First-principles data

At the DFT-LDA level, MgSbTe$_{2}$Br (#12) shows a volume of the unit cell (20 atoms) of 595.6 Å³ and a volume per atom of 29.78 Å³. At the r2SCAN meta-GGA level, RbYBeF$_{6}$ (#11) shows a volume of the unit cell of 246.8 Å³ and a number of formula units Z of 2.